First-principles data

formula, space group, functional, DOS within ~0.2 eV of E_F [states/eV per atom], arithmetic mean of the Voigt and Reuss shear moduli [GPa], VRH Young's modulus [GPa], polycrystalline Poisson's ratio ν (Hill average), longitudinal wave speed c_L in a polycrystal [km s⁻¹], transverse acoustic velocity v_T in polycrystalline form [km s⁻¹]
MoCo2, Cmcm, DFT (PBEsol), 1.106, 133.8, 347.1, 0.298, 6.755, 3.626